Formula; Symmetry; System; Functional; Result
Cs2LaGaCl6; Fm-3m; -; r2SCAN+rVV10; "electron density of states mass 30 m_e; effective density of conduction states at 300 K 4.2e+21 per cm³; distance to the next conduction band 0.03 eV; hole mass 0.67 m_e; hole density of states mass 1.6 m_e; effective density of valence states at 300 K 5e+19 per cm³"
AgZnPO4 (silver zinc phosphate); P21; interstitial H (H_i); r2SCAN with HSE06 band edges; "transition level above valence band (+1/-1) 2.94 eV; transition level below conduction band (+1/-1) 0.95 eV"
CuNbO3F; P-1; Cu 2p3/2 core level; DFT-HSE06; binding energy from the valence band top 928.99 eV
VZrCN; R-3m; -; SevenNet-l3i5 (machine-learned potential); lowest optical phonon at the zone centre (negative if imaginary) 95.28 cm⁻¹